First-principles data

r2SCAN meta-GGA run on Li3O4Pt (space group P2/c, No. 13) finished: unit cell volume = 143.7 Å³, number of formula units Z = 2, volume per atom = 8.980 Å³